crystal	symmetry	method	result
CoIn6	P4/mmm	DFT-HSE06	cell volume 161.7 Å³; number of formula units Z 1; volume per atom 23.10 Å³
V2Al	No. 63	DFT-PBEsol	cell volume 163.3 Å³; number of formula units Z 4
Cd2ZnSeTe2	No. 8	DFT-r2SCAN	cell volume (12 atoms) 368.7 Å³
LiNbO3-type FeInO3	No. 161	r²SCAN+U	cell volume (hexagonal axes) 340.2 Å³; number of formula units Z 6
NbTaCu2Al4	No. 5	DFT-HSE06	cell volume 730.2 Å³; number of atoms in the cell 48
CaAgSi2	No. 63	DFT-r2SCAN	cell volume 316.6 Å³; number of atoms in the cell 16
W2Nb	No. 63	DFT-HSE06	cell volume 196.5 Å³; number of formula units Z 4
BaTi2SnO6	P4/mmm	DFT-PBEsol	cell volume (10 atoms) 122.1 Å³; volume per atom 12.21 Å³
Nd3Cu4Sn2Ge2	No. 71	DFT-r2SCAN	cell volume 444.0 Å³; number of formula units Z 2
A-type Sc2O3	-	MACE-MPA-0+D3(BJ) (machine-learned potential)	cell volume 55.00 Å³; number of formula units Z 1
Y2FeGa10	I4/mmm	DFT-PBE	cell volume (Z = 2) 496.1 Å³
Fe5RhCu2	No. 139	MACE-MPA-0 (machine-learned potential)	cell volume (Z = 2) 198.9 Å³; volume per atom 12.43 Å³
BaPd4B	No. 62	DFT-r2SCAN	cell volume 417.8 Å³; number of formula units Z 4
WMoN2	No. 38	DFT-PBE	cell volume 328.0 Å³; number of formula units Z 8
CaTiO2Te	No. 156	DFT-r2SCAN	cell volume 82.49 Å³; number of formula units Z 1
ErNi2Pb	No. 62	DFT-PBE	cell volume 302.4 Å³; number of atoms in the cell 16
Ru9Al	No. 187	DFT-PBEsol	cell volume (Z = 1) 133.5 Å³
tetragonal YBa2Cu3O6	-	DFT-r2SCAN	cell volume 176.2 Å³; number of formula units Z 1
K8Sb2Po	No. 71	r²SCAN+rVV10	cell volume 876.5 Å³; number of formula units Z 2
AlGa3Sb4	No. 215	DFT-PBE	cell volume 240.5 Å³; number of atoms in the cell 8
LiEuPSe4	No. 40	HSE06+D3	cell volume (28 atoms) 675.4 Å³
WFe2Ni	No. 123	PET-OMat-S (machine-learned potential)	cell volume 46.99 Å³; number of atoms in the cell 4
orthorhombic MoGe2	-	DFT-PBEsol	cell volume (12 atoms) 185.7 Å³; volume per atom 15.47 Å³
LiAlC	F-43m	MS2	cell volume (Z = 4) 117.6 Å³
InSb	No. 141	r²SCAN+D3(BJ)-ATM	cell volume (8 atoms) 213.7 Å³
Sn4Se3S	No. 6	r²SCAN+rVV10	cell volume 212.4 Å³; number of formula units Z 1; volume per atom 26.55 Å³
Zr6PtSb2	P-62m	rev-vdW-DF2	cell volume (Z = 1) 195.9 Å³
MgCd4O5	I4/mmm	DFT-r2SCAN	cell volume (20 atoms) 248.8 Å³; volume per atom 12.44 Å³
Hf5NiSb2	I4/mcm	DFT-r2SCAN	cell volume 648.6 Å³; number of formula units Z 4
hexagonal HgO	-	revPBE+D3(BJ)	cell volume 101.9 Å³; number of formula units Z 3
YZrGa	No. 129	DFT-r2SCAN	cell volume (6 atoms) 142.7 Å³
MnBO3	R-3c	PET-OMat-S (machine-learned potential)	cell volume (hexagonal axes, Z = 6) 281.7 Å³